With r2SCAN, we obtain for Eu₃F₇ [P6₃/m] (remark: the magnetic order is undecided) a magnetic moment per formula unit of 20.0 μB.